1. sodium tetratungstate (#2): r2SCAN density ρ 6.08 g cm⁻³, energy relative to the most stable decomposition products 46 meV atom⁻¹, cohesive energy per atom 6.01 eV/atom
2. YMo4N5 (Pbcm): r2SCAN density ρ 7.43 g cm⁻³, energy relative to the most stable decomposition products 19 meV atom⁻¹, cohesive energy per atom 5.89 eV/atom, density of states at the Fermi level 0.25 per eV per atom
3. Cs₃SbO₄ (#44): HSE06 density ρ 4.452 g cm⁻³, average distance from each atom to its closest neighbor 2.232 angstrom, lattice parameter along the a axis 6.722 angstrom, cell parameter along the b axis 9.206 angstrom, cell parameter along the c axis 7.046 angstrom
4. In2NAs (Pmc21): r2SCAN density ρ 6.233 g cm⁻³, average distance from each atom to its closest neighbor 2.299 angstrom, lattice parameter along the a axis 3.907 angstrom, cell parameter along the b axis 6.791 angstrom, cell parameter along the c axis 6.397 angstrom, ⟨dNN⟩ (As site, 4-fold coordination) 2.610 angstrom
5. sodium holmium fluoride (#140): r2SCAN0 density ρ 5.73 g cm⁻³
6. HfMo₇ (#12): r2SCAN density ρ 10.92 g cm⁻³, energy relative to the most stable decomposition products 26 meV atom⁻¹, cohesive energy per atom 5.76 eV/atom, density of states at the Fermi level 0.46 per eV per atom
7. YMn₂Co (#63): r2SCAN density ρ 6.14 g cm⁻³, energy relative to the most stable decomposition products 75 meV atom⁻¹, cohesive energy per atom 3.92 eV/atom, density of states at the Fermi level 0.76 per eV per atom
8. melt-quenched amorphous Si–Ge–O (28.7 at.% Si, 4.7 at.% Ge and 66.7 at.% O): r2SCAN+rVV10 (remark: a learned potential made the glass) density ρ 2.507 g cm⁻³, Young's modulus E 66.405 GPa, mean number of nearest neighbours around a cation 4.010, mean bond distance 1.639 angstrom, formation energy per atom (E_form) -2.792 eV/atom